First-principles data

r2SCAN gives CaAl4O7 (space group C2/c) a LTC in the direction of easiest heat flow at 600 K from the phonon Boltzmann equation at the r2SCAN level of 6.49 W m-1 K-1.